First-principles data

C2H6FeO6 in P21/c, monoclinic
functional: r²SCAN+U+rVV10
average electron effective mass: 12.00 m_0

Zr4CO3 in P2/m, monoclinic
functional: GGA-PBEsol
B0: 223 GPa

Ag2AlSn in P4/mmm, tetragonal
functional: r²SCAN
computed band gap: 0.00 eV

PdSe2O5 in C2/c, monoclinic
functional: r²SCAN+rVV10
modulus of rigidity: 18.1 GPa
elastic modulus (E): 44.9 GPa
Poisson ratio: 0.24
crystallographic density Dx: 4.98 g/cc
K: 28.1 GPa
universal elastic anisotropy (AU): 1.4